According to r2SCAN, Mo2GaC in C2/m has a first-neighbor distance r(Mo–C) of 2.09 angstrom and a first-neighbor distance r(Mo–Ga) of 2.62 angstrom.

At the r2SCAN level, FeTa4As in P4/mcc shows a main component V_zz of the EFG tensor at As of 15.1 ×10²¹ V/m², an As quadrupolar asymmetry parameter η_Q of 0.00, an absolute value of the nuclear quadrupole coupling constant of arsenic of 113 MHz and a position of the highest-frequency peak in the arsenic NQR spectrum of 56.7 MHz.

At the r2SCAN+U level, potassium iron(III) pyrophosphate in P21/c shows a main component V_zz of the EFG tensor at K of -1.29 ×10²¹ V/m², a K quadrupolar asymmetry parameter η_Q of 0.33, an absolute value of the nuclear quadrupole coupling constant of potassium of 1.88 MHz, a position of the highest-frequency peak in the potassium NQR spectrum of 0.957 MHz, a main component V_zz of the EFG tensor at Fe of 1.52 ×10²¹ V/m² and a Fe quadrupolar asymmetry parameter η_Q of 0.33.

At the HSE06 level, the Ge 3d5/2 core level of cristobalite-like germanium diselenide in I-42d shows a core-level binding energy referenced to the VBM of 29.39 eV.

At the r2SCAN level, AuWHf2 in P4/mmm (remark: metallic, and in good metals electrons carry most of the heat) shows a K/G of 2.93, a speed of sound (longitudinal) of 3.85 km s⁻¹, a S-wave velocity V_S of 1.86 km s⁻¹, an average speed of sound of 2.09 km s⁻¹, a Debye temperature of 234 K and a lower limit of lattice thermal conductivity of 0.60 W m-1 K-1.

At the r2SCAN+rVV10 level, TiWS2Se2 in P3m1 shows an electronic density of states near the Fermi level (within about 0.2 eV) of 0.297 states/eV per atom.

According to r2SCAN, Ru2ZrSc2 in Cmmm has a bulk resistivity times mean free path along the axis where the product is largest of 20.2 ×10⁻¹⁶ Ω m².

According to r2SCAN + SOC, hole carriers in MoW3Te6Se2 in P3m1 (remark: The undoped crystal's own electrons and holes change the coefficient by 10 μV/K or more up to 10¹⁹ per cm³ at 300 K, up to 10¹⁹ at 600 K and up to 10²⁰ at 900 K, and the second set's often at heavier doping and lower temperature too. Those values, of which some even have their sign reversed, hang on the gap, and on giving electrons and holes the same relaxation time. r2SCAN usually makes a gap too narrow. HSE06 gives these bands a gap of 0.30 eV) has a S at carrier concentration 1e+18 cm⁻³ and T = 900 K of -47 μV/K, a S at carrier concentration 1e+19 cm⁻³ and T = 900 K of -22 μV/K, a S at carrier concentration 1e+20 cm⁻³ and T = 900 K of 125 μV/K and a S at carrier concentration 1e+21 cm⁻³ and T = 900 K of 100 μV/K.

At the r2SCAN level, a small hole polaron in HgMg2S3 in Fdd2 shows a trapping energy E_trap of 0.10 eV, a level position above the VBM of 1.16 eV and a lattice deformation energy of 1.06 eV.

At the r2SCAN level, SrRhH5 in Pbcm shows an elastic constant C11 of 104 GPa, an elastic constant C12 of 29.1 GPa, an elastic constant C13 of 32.0 GPa, an elastic constant C22 of 105 GPa, an elastic constant C23 of 31.2 GPa and an elastic constant C33 of 102 GPa.

At the r2SCAN level, a neutral Mn vacancy in MnCo2Ga4 in P4/mmm (28-atom cell) (remark: doubtful) shows an electronic density of states near the Fermi level (within about 0.4 eV) of 0.488 states/eV per atom and a maximum spin magnetic moment on a single atom of 3.327 Bohr magnetons.

According to HSE06, PbIn2BaO6 in R-3 (remark: without LO-TO splitting) has a highest phonon wavenumber at q = 0 (without LO–TO splitting) of 529 cm⁻¹.

According to HISS, a neutral P vacancy in a sheet of CaPS3 (40-atom cell) (remark: doubtful) has a calculated largest E_g near the Fermi energy of 1.730 eV.

At the r2SCAN level, RhYSi3 in I4mm shows a main component V_zz of the EFG tensor at Y of 2.20 ×10²¹ V/m², an Y quadrupolar asymmetry parameter η_Q of 0.00, a main component V_zz of the EFG tensor at Rh of -3.28 ×10²¹ V/m² and a Rh quadrupolar asymmetry parameter η_Q of 0.00.

According to r2SCAN, Ag2Mg2Ba in I4/mmm has a bare intraband plasma frequency ħω_p of 4.82 eV, a lowest of the three principal unscreened plasma energies of 4.27 eV, a lowest plasmon energy of 8.12 eV, a LSPR quality factor −ε′/ε″ (λ = 633 nm) of 1.2, a solar absorptivity of the opaque material of 24 % and a T_vis of a 10 nm film of 37 %.

At the r2SCAN+rVV10 level, InAgGeSe4 in I-4 shows a mean energy of the filled germanium 4s states measured from the valence band edge of -9.38 eV, a n(Ge 4p) per atom summed over filled states of 2.3, a n(Se 4p) per atom summed over filled states of 4.5 and a mean energy of the filled selenium 4p states measured from the valence band edge of -2.35 eV.

According to r2SCAN+rVV10, K8I3BrCl4 in R-3m has a n(Cl 3p) per atom summed over filled states of 5.8 and a mean energy of the filled chlorine 3p states measured from the valence band edge of -1.72 eV.

According to r2SCAN+rVV10, HfMnBa2Se5 in Cmc21 has an average volume of barium atoms by Bader partitioning of 26.6 Å3, an average volume of manganese atoms by Bader partitioning of 14.7 Å3, an average volume of hafnium atoms by Bader partitioning of 13.8 Å3 and an average volume of selenium atoms by Bader partitioning of 34.0 Å3.

At the PBEsol level, a Co-for-Ga substitution (CoGa) in TlSe-type GaInTe2 (substituted fraction x = 1/8) (remark: doubtful: the moment doesn't fit the electron count, so bands are partly filled on this k-mesh) shows a total magnetic moment per cell of 3.172 Bohr magnetons and a maximum spin magnetic moment on a single atom of 1.995 Bohr magnetons.

At the r2SCAN+U shifted to the HSE06 gap level, ZnMn3O13P3 in P21/m shows a static index of refraction (electronic only) of 1.89, an ε_∞ of 3.56, an index of refraction at 589 nm of 2.02, a birefringence Δn at long wavelengths of 0.233, a 589 nm birefringence of 0.371 and a direct-transition absorption onset at α = 1 × 10⁴ cm⁻¹ of 2.57 eV.

According to r2SCAN, YSn2 in Cmmm has a n(Y 4d) per atom summed over filled states of 2.2, a mean energy of the filled yttrium 4d states measured from the Fermi level of -2.25 eV, a n(Sn 5s) per atom summed over filled states of 1.4, a mean energy of the filled tin 5s states measured from the Fermi level of -7.24 eV, a n(Sn 5p) per atom summed over filled states of 2.7 and a mean energy of the filled tin 5p states measured from the Fermi level of -2.62 eV.

At the r2SCAN level, BiNF3 in C2/c shows a formation energy per atom of -1.99 eV/atom.

According to r2SCAN, ZnV6 in R-3 has a main component V_zz of the EFG tensor at V of 3.07 ×10²¹ V/m², a V quadrupolar asymmetry parameter η_Q of 0.50, an absolute value of the nuclear quadrupole coupling constant of vanadium of 3.86 MHz, a position of the highest-frequency peak in the vanadium NQR spectrum of 0.806 MHz, a main component V_zz of the EFG tensor at Zn of 3.19 ×10²¹ V/m² and a Zn quadrupolar asymmetry parameter η_Q of 0.00.

According to r2SCAN+U, ULi2CsBr6 in C2/c has an average volume of cesium atoms by Bader partitioning of 40.1 Å3, an average volume of lithium atoms by Bader partitioning of 4.1 Å3, an average volume of uranium atoms by Bader partitioning of 23.4 Å3 and an average volume of bromine atoms by Bader partitioning of 45.2 Å3.

According to r2SCAN, RuBiBa2O6 in Fm-3m has a main component V_zz of the EFG tensor at Ba of 0.13 ×10²¹ V/m², a Ba quadrupolar asymmetry parameter η_Q of 0.00, an absolute value of the nuclear quadrupole coupling constant of barium of 0.744 MHz, a position of the highest-frequency peak in the barium NQR spectrum of 0.372 MHz, a main component V_zz of the EFG tensor at Bi of 0.00 ×10²¹ V/m² and a main component V_zz of the EFG tensor at Ru of -0.033 ×10²¹ V/m².

According to r2SCAN + SOC, PbCuDy in P63mc (remark: The undoped crystal's own electrons and holes change the coefficient by 10 μV/K or more up to 10²⁰ per cm³ at 300 K, up to 10²⁰ at 600 K and up to 10²¹ at 900 K, and the second set's often at heavier doping and lower temperature too. Those values, of which some even have their sign reversed, hang on the overlap, and on giving electrons and holes the same relaxation time. r2SCAN can close a real gap. In the DFT code and without spin-orbit coupling, HSE06 gives these bands no gap) has an intrinsic charge-carrier density (n_i, 300 K) of 4.1e+20 cm^-3, an intrinsic charge-carrier density (n_i, 600 K) of 4.3e+20 cm^-3 and an intrinsic charge-carrier density (n_i, 900 K) of 4.9e+20 cm^-3.

According to r2SCAN, YSbO3 in R3m has a conduction-band effective mass of 0.67 mₑ.

At the SevenNet-0 (machine-learned potential) level, Pb3RuFe2O9 in P4/mmm shows a lowest zone-center optical phonon frequency (negative if imaginary) of -90.52 cm⁻¹.

At the r2SCAN+rVV10 level, a randomly mixed alloy of AlSb0.891P0.109 in F-43m shows a mixing energy of 19.7 meV/atom, an interaction parameter Ω of 0.404 eV per shared site, a ρ of 4.11 g/cm³ and an excess volume relative to Vegard's law of -0.3 %.

At the r2SCAN + SOC level, hole carriers in Si3As4 in P-43m (remark: The undoped crystal's own electrons and holes change the coefficient by 10 μV/K or more up to 10¹⁸ per cm³ at 600 K and up to 10¹⁹ at 900 K, and the second set's often at heavier doping and lower temperature too. Those values hang on the gap, and on giving electrons and holes the same relaxation time. r2SCAN usually makes a gap too narrow. HSE06 gives these bands a gap of 0.92 eV) shows a S at carrier concentration 1e+18 cm⁻³ and T = 900 K of 74 μV/K, a S at carrier concentration 1e+19 cm⁻³ and T = 900 K of 430 μV/K, a S at carrier concentration 1e+20 cm⁻³ and T = 900 K of 365 μV/K and a S at carrier concentration 1e+21 cm⁻³ and T = 900 K of 181 μV/K.

According to r2SCAN, CrMg2N3 in Cmc21 has a net magnetization of 0.17 μB/atom.

At the r2SCAN level, Ta2Sr3O8 in R-3m shows an energy spacing of the two uppermost valence bands of 0.02 eV.